HSE06 gives a vacancy on the O sublattice in RbLaW$_2$O$_8$ (rubidium lanthanum tungstate) (C2/m, no. 12) (site 4i at 0.49 0 0.65) a (2+/+) charge transition level above the VBM of 3.08 eV, a (2+/+) charge transition level below the CBM of 2.12 eV, a (+/0) charge transition level above the VBM of 3.35 eV, a (+/0) charge transition level below the CBM of 1.85 eV, a (0/-) charge transition level above the VBM of 4.65 eV and a (0/-) charge transition level below the CBM of 0.54 eV.

HSE06 gives a vacancy on the O sublattice in CsOH (cesium hydroxide) (Pnma, no. 62) (remark: further charges may be stable) a (2+/0) charge transition level above the VBM of 2.94 eV and a (2+/0) charge transition level below the CBM of 2.49 eV.

r²SCAN with HSE06 band edges gives N vacancy in SrWON2 (P1) (site 1a at 0.26 0.71 0.74) (remark: further charges may be stable) a (3+/2+) charge transition level above the VBM of 1.00 eV, a (3+/2+) charge transition level below the CBM of 0.40 eV, a (2+/+) charge transition level above the VBM of 1.02 eV, a (2+/+) charge transition level below the CBM of 0.39 eV, a (+/0) charge transition level above the VBM of 1.40 eV and a (+/0) charge transition level below the CBM of 0.00 eV.

r²SCAN with HSE06 band edges predicts that a native Ba interstitial in VBa$_2$N$_3$ (Cmce, no. 64) (remark: further charges may be stable) has a (2+/+) charge transition level above the VBM of 2.20 eV.

DD-RSH-CAM gives a vacancy on the Sb sublattice in Zn$_2$Li$_3$SbO$_6$ (C2/m, no. 12) a (4-/5-) charge transition level above the VBM of 3.73 eV and a (4-/5-) charge transition level below the CBM of 2.63 eV.

HSE06 gives a native N interstitial in L-Mg$_2$NF a (2+/+) charge transition level above the VBM of 0.17 eV, a (2+/+) charge transition level below the CBM of 3.43 eV, a (+/0) charge transition level above the VBM of 1.92 eV, a (+/0) charge transition level below the CBM of 1.68 eV, a (0/-) charge transition level above the VBM of 2.64 eV and a (0/-) charge transition level below the CBM of 0.96 eV.

r²SCAN with HSE06 band edges predicts that Li in an interstitial position in PtNa$_2$H$_6$ (Fm$\bar{3}$m, no. 225) has a (+/0) charge transition level above the VBM of 4.39 eV and a (+/0) charge transition level below the CBM of 0.22 eV.

HSE06 predicts that Sn substituting for In in In$_2$HgCu$_2$S$_5$ (Cm, no. 8) (site 2a at 0.59 0 0.61) has a (+/0) charge transition level above the VBM of 0.74 eV and a (+/0) charge transition level below the CBM of 0.00 eV.

r²SCAN+rVV10 with HSE06 band edges predicts that a vacancy on the Zn sublattice in ZnCdSe$_2$ (R3m, no. 160) has a (-/2-) charge transition level above the VBM of 0.74 eV and a (-/2-) charge transition level below the CBM of 0.98 eV.

HSE06 predicts that P substituting for S in Cu$_2$Ba$_3$Cs$_2$Sb$_2$S$_{10}$ (C2/m, no. 12) (site 8j at 0.06 0.14 0.74) (remark: further charges may be stable) has a (+/0) charge transition level above the VBM of 0.24 eV, a (+/0) charge transition level below the CBM of 2.17 eV, a (0/-) charge transition level above the VBM of 1.35 eV, a (0/-) charge transition level below the CBM of 1.07 eV, a (-/3-) charge transition level above the VBM of 1.88 eV and a (-/3-) charge transition level below the CBM of 0.53 eV.

r²SCAN with HSE06 band edges gives Y substituting for Ca in anhydrite (calcium sulfate) (Cmcm, no. 63) a (+/-) charge transition level above the VBM of 5.31 eV, a (+/-) charge transition level below the CBM of 2.78 eV, a (-/3-) charge transition level above the VBM of 6.08 eV and a (-/3-) charge transition level below the CBM of 2.01 eV.

r²SCAN+rVV10 with HSE06 band edges predicts that Sb on Sn's site in Cu2MgSnTe4 (I-42m) has a (+/0) charge transition level above the VBM of 0.41 eV, a (+/0) charge transition level below the CBM of 0.52 eV, a (0/-) charge transition level above the VBM of 0.84 eV and a (0/-) charge transition level below the CBM of 0.09 eV.

HSE06 predicts that F substituting for S in PrCsS$_2$ (R$\bar{3}$m, no. 166) (remark: further charges may be stable; 4f levels left out) has a (+/0) charge transition level above the VBM of 2.96 eV and a (+/0) charge transition level below the CBM of 0.04 eV.

r²SCAN with HSE06 band edges predicts that Sn substituting for In in CuPt-ordered GaInP$_2$ (R3m, no. 160) has a (+/0) charge transition level above the VBM of 1.47 eV and a (+/0) charge transition level below the CBM of 0.01 eV.

r²SCAN+rVV10 with HSE06 band edges gives a vacancy on the Tb sublattice in DyTb$_2$Cs$_3$S$_6$ (C2/m, no. 12) (remark: further charges may be stable; 4f levels left out) a (3+/+) charge transition level above the VBM of 0.50 eV, a (3+/+) charge transition level below the CBM of 2.50 eV, a (+/2-) charge transition level above the VBM of 1.19 eV, a (+/2-) charge transition level below the CBM of 1.80 eV, a (2-/3-) charge transition level above the VBM of 1.51 eV and a (2-/3-) charge transition level below the CBM of 1.48 eV.

HSE06 gives the Si-Cl pair (Si$_{\mathrm{C}}$–Cl$_{\mathrm{C}}$) in 4H-silicon carbide (P6$_3$mc, no. 186) a (3+/2+) charge transition level above the VBM of 1.85 eV, a (3+/2+) charge transition level below the CBM of 1.29 eV, a (2+/+) charge transition level above the VBM of 2.20 eV, a (2+/+) charge transition level below the CBM of 0.94 eV, a (+/0) charge transition level above the VBM of 2.59 eV and a (+/0) charge transition level below the CBM of 0.55 eV.

HSE06 predicts that interstitial W in wolframite-type MgWO4 (P2/c) (remark: further charges may be stable) has a (+/0) charge transition level above the VBM of 4.57 eV and a (+/0) charge transition level below the CBM of 0.27 eV.

HSE06 predicts that Sn substituting for Bi in Mg$_4$Bi$_2$O$_9$ (P$\bar{3}$c1, no. 165) (remark: further charges may be stable) has a (0/-) charge transition level above the VBM of 0.97 eV and a (0/-) charge transition level below the CBM of 1.87 eV.

DD-RSH-CAM gives Br substituting for S in IrSiS (P2$_1$/c, no. 14) (remark: further charges may be stable) a (+/0) charge transition level above the VBM of 1.59 eV and a (+/0) charge transition level below the CBM of 0.04 eV.

r²SCAN with HSE06 band edges gives Li substituting for Mg in Pt$_2$PdMgO$_6$ (Cmmm, no. 65) a (0/-) charge transition level above the VBM of 0.12 eV and a (0/-) charge transition level below the CBM of 2.05 eV.

PBE0 predicts that interstitial O next to interstitial O in beta-Ga2O3 (C2/m) has a (2+/0) charge transition level above the VBM of 1.72 eV and a (0/2-) charge transition level above the VBM of 3.28 eV.

r²SCAN+rVV10 with HSE06 band edges gives Li in an interstitial position in PtS$_2$ (platinum disulfide) (R$\bar{3}$m, no. 166) a (+/0) charge transition level above the VBM of 1.36 eV and a (+/0) charge transition level below the CBM of 0.40 eV.

HSE06 predicts that Y substituting for Ba in BaPdS$_2$O$_8$ (C2/m, no. 12) has a (+/0) charge transition level above the VBM of 1.59 eV and a (+/0) charge transition level below the CBM of 1.73 eV.

HSE06 predicts that Al on Mg's site in Ba2Mg(BO3)2 (R-3m) has a (+/-) charge transition level above the VBM of 4.96 eV and a (+/-) charge transition level below the CBM of 1.65 eV.